Q: What does LDA give for monoclinic Nb4AsP3 (C2, monoclinic)?
A: The volume of the conventional unit cell is 250.3 Å³ and the number of formula units Z is 2.

Task: estimate the PBEsol result for rhombohedral La2PtNi3 intermetallic (R-3m, rhombohedral).
Answer: volume of the unit cell (hexagonal axes) 302.0 Å³ and number of atoms in the cell 18